Computed values

When ordered Sr2Cu2As0.5P0.5Bi [#187] is calculated with PET-MAD-S 1.6 (machine-learned potential), the volume of the conventional unit cell is 295.4 Å³, the number of atoms in the cell is 12 and the volume per atom is 24.62 Å³.
We ran PBE on In8AsP3Sb4 [P3m1] and found that its volume of the conventional unit cell is 507.6 Å³, its number of formula units Z is 1 and its volume per atom is 31.73 Å³.